Computed values

Crystal	Symmetry	Method	Unit cell volume (16 atoms) [Å³]
InBiO2	Imma	r2SCAN+rVV10	294.4